DFT results

Within DFT-r2SCAN, NaCaSb3O9 (R-3) is found to have a weighted surface energy γ̄ (Wulff shape) of 0.66 J m-2, an area fraction of the dominant facet family in the Wulff shape of 53 %, a flatness of the equilibrium crystal habit of 3.65, a Wulff shape elongation of 1, a Wadell sphericity of the Wulff polyhedron of 0.72 and a formation energy at a particle size of 5 nm of -1.877 eV atom⁻¹.
Within DFT-r2SCAN, delafossite TmAgO2 is found to have a weighted surface energy γ̄ (Wulff shape) of 0.93 J m-2, an area fraction of the dominant facet family in the Wulff shape of 75 %, a flatness of the equilibrium crystal habit of 1, a Wulff shape elongation of 1.34, a Wadell sphericity of the Wulff polyhedron of 0.86 and a formation energy at a particle size of 5 nm of -2.445 eV atom⁻¹.